Calculations on Ruddlesden–Popper Sr3Ti2O7 (space group I4/mmm) ((001) in-plane biaxial strain of +0.8%) with DFT (LDA) yield an energy relative to the unstrained cell of 1.481 meV/atom and a mean in-plane stress, positive in tension of 2.631 GPa.
Calculations on W3MoSe6Te2 (space group Pmm2) (+2.25% shear, axes [010] and [001]) with rev-vdW-DF2 yield an energy relative to the unstrained cell of 0.587 meV/atom and a shear stress of 0.376 GPa.
With HISS, we obtain for MnAu2Ga (space group Fm-3m) (uniaxial [110] strain of +1.2%) (remark: doubtful: the k-mesh, or the interpolation on it, may be too coarse) an energy relative to the unstrained cell of -0.340 meV/atom and a uniaxial stress, positive in tension of -0.322 GPa.
With DFT-PBEsol, we obtain for Ruddlesden-Popper Ba2SnO4 (space group I4/mmm) (+1.5% shear strain between [110] and [001]) an energy relative to the unstrained cell of 0.493 meV/atom and a shear stress of 0.644 GPa.
Calculations on ScAuO2 (space group P63/mmc) (+1% biaxial strain in the (0001) plane, other dimensions held) with PET-OMat-S (machine-learned potential) yield an energy relative to the unstrained cell of 2.093 meV/atom and a mean in-plane stress, positive in tension of 2.372 GPa.
With r2SCAN+D3(BJ), we obtain for Al2S2IBr (space group Cm) (+3.6% shear, axes [010] and [100]) an energy relative to the unstrained cell of 1.026 meV/atom and a shear stress of 0.320 GPa.
With DFT-PBEsol, we obtain for zinc-blende GaSb (space group F-43m) (+3.6% shear, axes [001] and [110]) an energy relative to the unstrained cell of 4.284 meV/atom and a shear stress of 1.382 GPa.
Calculations on Ru2Co11NiZn2 (space group I4/mmm) ((001) in-plane biaxial strain of +1%) with PET-OMat-S (machine-learned potential) yield an energy relative to the unstrained cell of 1.412 meV/atom and a mean in-plane stress, positive in tension of 1.831 GPa.
With DFT-r2SCAN, we obtain for Ga4B3As7 (space group R3m) ((0001) in-plane biaxial strain of +1%) an energy relative to the unstrained cell of 2.275 meV/atom and a mean in-plane stress, positive in tension of 1.915 GPa.
Calculations on Fe5Al3 (space group Cmmm) (+1.5% strain along the [001] axis, no transverse cell relaxation) with MEAM (force field) yield an energy relative to the unstrained cell of 1.898 meV/atom and a uniaxial stress, positive in tension of 3.265 GPa.
With PET-OMat-S (machine-learned potential), we obtain for CdHg2ZnS4 (space group Cm) (-1.5% uniaxial strain along [100], other dimensions held) an energy relative to the unstrained cell of 1.664 meV/atom and a uniaxial stress, positive in tension of -1.433 GPa.
Calculations on In6N2P3Sb (space group Pm) ((010) in-plane biaxial strain of +0.5%) with PET-OMat-S (machine-learned potential) yield an energy relative to the unstrained cell of 0.470 meV/atom and a mean in-plane stress, positive in tension of 0.616 GPa.